DFT results

- Ra(BF4)2 in C2/m, no. 12: r2SCAN + spin-orbit coupling valence-band spin splitting Δv 0.00 meV, VB spin-splitting coefficient α 0.00 eV Å, conduction-electron spin splitting 0.00 meV, SOC-induced spin-splitting parameter α (conduction band) 0.00 eV Å
- C8H16F4O2Te in P-1, no. 2: r2SCAN + spin-orbit coupling valence-band spin splitting Δv 0.00 meV, VB spin-splitting coefficient α 0.00 eV Å, conduction-electron spin splitting 0.00 meV, SOC-induced spin-splitting parameter α (conduction band) 0.00 eV Å
- NaRaScSi2O7 in P21/m: r2SCAN + spin-orbit coupling valence-band spin splitting Δv 0.00 meV, VB spin-splitting coefficient α 0.00 eV Å, conduction-electron spin splitting 0.00 meV, SOC-induced spin-splitting parameter α (conduction band) 0.00 eV Å
- PbAl2S4 in Cccm: r2SCAN + spin-orbit coupling valence-band spin splitting Δv 0.00 meV, VB spin-splitting coefficient α 0.00 eV Å, conduction-electron spin splitting 0.00 meV, SOC-induced spin-splitting parameter α (conduction band) 0.00 eV Å
- CsRb2I2Br in I4/mmm, no. 139: r2SCAN + spin-orbit coupling valence-band spin splitting Δv 0.00 meV, VB spin-splitting coefficient α 0.00 eV Å, conduction-electron spin splitting 0.00 meV, SOC-induced spin-splitting parameter α (conduction band) 0.00 eV Å
- AgCSO3F3 in R-3: r2SCAN + spin-orbit coupling valence-band spin splitting Δv 0.00 meV, VB spin-splitting coefficient α 0.00 eV Å, conduction-electron spin splitting 0.00 meV, SOC-induced spin-splitting parameter α (conduction band) 0.00 eV Å
- C10H15Br2N3Zn in P-1, no. 2: r2SCAN + spin-orbit coupling valence-band spin splitting Δv 0.00 meV, VB spin-splitting coefficient α 0.00 eV Å, conduction-electron spin splitting 0.00 meV, SOC-induced spin-splitting parameter α (conduction band) 0.00 eV Å
- K2LiLuAs2 in Ibam, no. 72: r2SCAN + spin-orbit coupling valence-band spin splitting Δv 0.00 meV, VB spin-splitting coefficient α 0.00 eV Å, conduction-electron spin splitting 0.00 meV, SOC-induced spin-splitting parameter α (conduction band) 0.00 eV Å
- C15H13FO2 in P-1, no. 2: r2SCAN + spin-orbit coupling valence-band spin splitting Δv 0.00 meV, VB spin-splitting coefficient α 0.00 eV Å, conduction-electron spin splitting 0.00 meV, SOC-induced spin-splitting parameter α (conduction band) 0.00 eV Å
- CsSc(HPO4)2 in P21/c, no. 14: r2SCAN + spin-orbit coupling valence-band spin splitting Δv 0.00 meV, VB spin-splitting coefficient α 0.00 eV Å, conduction-electron spin splitting 0.00 meV, SOC-induced spin-splitting parameter α (conduction band) 0.00 eV Å
- SrBrCl in P21/m, no. 11: r2SCAN + spin-orbit coupling valence-band spin splitting Δv 0.00 meV, VB spin-splitting coefficient α 0.00 eV Å, conduction-electron spin splitting 0.00 meV, SOC-induced spin-splitting parameter α (conduction band) 0.00 eV Å
- BaPtO3 in C2/m, no. 12: r2SCAN + spin-orbit coupling valence-band spin splitting Δv 0.00 meV, VB spin-splitting coefficient α 0.00 eV Å, conduction-electron spin splitting 0.00 meV, SOC-induced spin-splitting parameter α (conduction band) 0.00 eV Å
- Sc2(CN2)3 in R-3c, no. 167: r2SCAN + spin-orbit coupling valence-band spin splitting Δv 0.00 meV, VB spin-splitting coefficient α 0.00 eV Å, conduction-electron spin splitting 0.00 meV, SOC-induced spin-splitting parameter α (conduction band) 0.00 eV Å
- PdV2O6 in C2/c, no. 15: r2SCAN + spin-orbit coupling valence-band spin splitting Δv 0.00 meV, VB spin-splitting coefficient α 0.00 eV Å, conduction-electron spin splitting 0.00 meV, SOC-induced spin-splitting parameter α (conduction band) 0.00 eV Å
- Ca3Nb4O12F2 in R-3m, no. 166: r2SCAN + spin-orbit coupling valence-band spin splitting Δv 0.00 meV, VB spin-splitting coefficient α 0.00 eV Å, conduction-electron spin splitting 0.00 meV, SOC-induced spin-splitting parameter α (conduction band) 0.00 eV Å
- BaZnSnS4 in Fdd2, no. 43: r2SCAN + spin-orbit coupling valence-band spin splitting Δv 0.00 meV, conduction-electron spin splitting 0.00 meV
- Pb8O5(AsO4)2 in C2/m, no. 12: r2SCAN + spin-orbit coupling valence-band spin splitting Δv 0.00 meV, VB spin-splitting coefficient α 0.00 eV Å, conduction-electron spin splitting 0.00 meV, SOC-induced spin-splitting parameter α (conduction band) 0.00 eV Å
- RbPO3 in P21/c, no. 14: r2SCAN + spin-orbit coupling valence-band spin splitting Δv 0.00 meV, VB spin-splitting coefficient α 0.00 eV Å, conduction-electron spin splitting 0.00 meV, SOC-induced spin-splitting parameter α (conduction band) 0.00 eV Å
- CsAuSiH6 in P1, no. 1: r2SCAN + spin-orbit coupling valence-band spin splitting Δv 36 meV, conduction-electron spin splitting 70 meV
- C13H9BrN4 in Cc, no. 9: r2SCAN + spin-orbit coupling valence-band spin splitting Δv 0.00 meV, conduction-electron spin splitting 2 meV
- Zn3GaB6PO12 in R3m, no. 160: r2SCAN + spin-orbit coupling valence-band spin splitting Δv 0.00 meV, conduction-electron spin splitting 0.00 meV
- Al2Se2S in C2/m: r2SCAN + spin-orbit coupling valence-band spin splitting Δv 0.00 meV, VB spin-splitting coefficient α 0.00 eV Å, conduction-electron spin splitting 0.00 meV, SOC-induced spin-splitting parameter α (conduction band) 0.00 eV Å
- CsIn2AcBr6 in R3, no. 146: r2SCAN + spin-orbit coupling valence-band spin splitting Δv 23 meV, VB spin-splitting coefficient α 0.12 eV Å, conduction-electron spin splitting 70 meV
- HgSeCl in P-1: r2SCAN + spin-orbit coupling valence-band spin splitting Δv 0.00 meV, VB spin-splitting coefficient α 0.00 eV Å, conduction-electron spin splitting 0.00 meV, SOC-induced spin-splitting parameter α (conduction band) 0.00 eV Å